r²SCAN gives Lu1 Rh1 S3 [Pnma] a unit cell volume (Z = 4) of 361.8 Å³.

PBEsol predicts that Zr4SnC2Sb [Amm2] has a unit cell volume (16 atoms) of 280.9 Å³.

PBEsol predicts that L10 AuCu has a unit cell volume (2 atoms) of 28.44 Å³ and a volume per atom of 14.22 Å³.

WC gives Ca1 La1 Zn1 [I4mm] a unit cell volume (6 atoms) of 170.3 Å³.

r²SCAN gives W [P63/mmc] a unit cell volume (2 atoms) of 32.75 Å³ and a volume per atom of 16.38 Å³.

PBEsol predicts that Hg1 Te3 Zn2 [P3m1] has a unit cell volume (Z = 1) of 180.1 Å³.

PET-OMat-S (machine-learned potential) predicts that Ag3 Co2 Pd1 Sc3 Zn3 [Imm2] has a unit cell volume (24 atoms) of 389.8 Å³ and a volume per atom of 16.24 Å³.

BLYP gives Hf2 Ru1 Ta2 [I4/mmm] a unit cell volume (10 atoms) of 195.7 Å³ and a volume per atom of 19.57 Å³.

r²SCAN gives C4 Ru2 V1 W1 [Pmm2] a unit cell volume of 77.48 Å³, a number of formula units Z of 1 and a volume per atom of 9.686 Å³.

PET-OMAD-S (machine-learned potential) gives LiCa2NSe [C2/m] a unit cell volume (Z = 2) of 179.4 Å³ and a volume per atom of 17.94 Å³.

optB88-vdW predicts that Cu2In2STe3 [C2] has a unit cell volume (16 atoms) of 469.0 Å³ and a volume per atom of 29.31 Å³.

PBE predicts that Cu1 Sb1 Se2 [R3m] has a unit cell volume (hexagonal axes, Z = 3) of 323.0 Å³.

r²SCAN predicts that I1 Ni1 O6 Pd1 [P42nm] has a unit cell volume of 198.2 Å³, a number of atoms in the cell of 18 and a volume per atom of 11.01 Å³.

r2SCANh gives Sn7WO16 [Immm] a unit cell volume of 572.2 Å³ and a number of atoms in the cell of 48.

r2SCAN+U gives F1 O5 V3 [P-1] a unit cell volume (Z = 2) of 184.9 Å³.

PBEsol predicts that Ta3Nb2VN3 [Cm] has a unit cell volume (18 atoms) of 228.5 Å³ and a volume per atom of 12.69 Å³.

r²SCAN predicts that CaAl2TaS6 [P21] has a unit cell volume (Z = 8) of 1807 Å³.

MACE-MPA-0 (machine-learned potential) gives Hg1 Pb2 S4 Zn1 [R3m] a unit cell volume (hexagonal axes) of 697.1 Å³, a number of formula units Z of 3 and a volume per atom of 29.05 Å³.

r²SCAN gives La2 N3 Sc1 [P63/mmc] a unit cell volume (Z = 2) of 229.9 Å³ and a volume per atom of 19.16 Å³.

r2SCAN+rVV10 predicts that H3 Na1 [C2/m] has a unit cell volume of 106.4 Å³ and a number of formula units Z of 2.

PBEsol predicts that Mg1 Pb1 Se3 Sn1 [P3m1] has a unit cell volume of 151.0 Å³, a number of formula units Z of 1 and a volume per atom of 25.16 Å³.

r²SCAN predicts that Ni2 Sc1 Si2 [I4/mmm] has a unit cell volume (10 atoms) of 137.2 Å³.

MACE-MPA-0 (machine-learned potential) predicts that Ba3 In2 Sb4 [C2/m] has a unit cell volume (18 atoms) of 669.1 Å³ and a volume per atom of 37.17 Å³.

r²SCAN gives C4 Mg1 N4 Se4 Zn1 [P-1] a unit cell volume of 274.4 Å³, a number of formula units Z of 1 and a volume per atom of 19.60 Å³.

r²SCAN predicts that Cu5 Pd1 Zn6 [Cmmm] has a unit cell volume of 305.9 Å³ and a number of atoms in the cell of 24.

PBEsol predicts that Hf1 Nb1 Ru1 Zn1 [I4/mmm] has a unit cell volume of 261.0 Å³ and a number of formula units Z of 4.

r2SCAN+D3(BJ) predicts that Hf3 Re1 S8 [Pmm2] has a unit cell volume (12 atoms) of 248.9 Å³ and a volume per atom of 20.74 Å³.

rVV10 predicts that Al2 Mg1 Se4 [R-3m] has a unit cell volume (hexagonal axes, Z = 3) of 520.5 Å³ and a volume per atom of 24.79 Å³.

r²SCAN predicts that As1 B2 Ga4 N4 P1 [Cm] has a unit cell volume (Z = 2) of 285.0 Å³.

r²SCAN predicts that PdTl [P6/mmm] has a unit cell volume (Z = 3) of 129.8 Å³.

r2SCAN+rVV10 gives Mn5 Ru1 [P-62m] a unit cell volume of 65.29 Å³ and a number of formula units Z of 1.

PBEsol predicts that Be1 Te4 Zn3 [P-43m] has a unit cell volume of 211.2 Å³ and a number of formula units Z of 1.